* an amorphous solid of 12.2% Y2O3, 22.0% Al2O3, 65.8% SiO2 by moles: r2SCAN+rVV10 (remark: a learned potential made the glass) harmonic heat capacity at 500 K 0.840 J/g·K, harmonic heat capacity at 600 K 0.887 J/g·K